We ran r²SCAN+rVV10 on amorphous indium-antimony-tellurium (11 at.% In, 12 at.% Sb and 77 at.% Te) (remark: a learned potential made the glass) and found that its ε_s is 49.2. We ran r²SCAN with HSE06 band edges on Si at the Al position in InAlO3 (P6_3/mmc) and found that its (+/0) defect level above the top of the valence band is 4.01 eV and its (+/0) defect level below the bottom of the conduction band is 0.04 eV.